Formula	Symmetry	Theory	Result
BaLa2Ni6B6C3	I4/mmm, #139	DFT (r2SCAN)	unit cell volume 429.5 Å³; number of atoms in the cell 36; volume per atom 11.93 Å³
Al6N5As	P3m1	DFT-PBEsol	unit cell volume 147.1 Å³; number of formula units Z 1